DFT results

Formula & Symmetry & Method & Result \\
\hline
Np$_3$LiK$_2$S$_8$ & P1 & r2SCAN+rVV10 & net spin moment (with spin-orbit coupling) 7.62 μB per formula unit \\
ZrNb2 & I4/mmm & DFT-r2SCAN & resistivity times mean free path along worst axis 10.3 ×10⁻¹⁶ Ω m² \\
AlCoFeB$_2$ & Amm2 & DFT-r2SCAN & magnetisation 0.57 T; spin polarisation at Fermi level -53 % \\
ZnCd$_4$Se$_5$ & R3m & r2SCAN with independent particles and HSE06's gap, at long wavelengths & long-wave birefringence by independent particles 0.015; long-wave refractive index by independent particles 2.48 \\